DFT results

trigonal Pu2AgK3O9 [P-3m1] by HSE06 hybrid DFT -> calculated electronic band gap 2.0 eV